Calculated properties

- Co2Ni9As in P4/mmm, No. 123, -0.8% biaxial strain parallel to (001): PBEsol volume 11 Å³ per atom
- KMnPuBr6 in P-31c, No. 163: r²SCAN+U+rVV10 sizes of spin moments (with spin-orbit coupling, Mn) 4.56 μB, sizes of spin moments (with spin-orbit coupling, Pu) 4.63 μB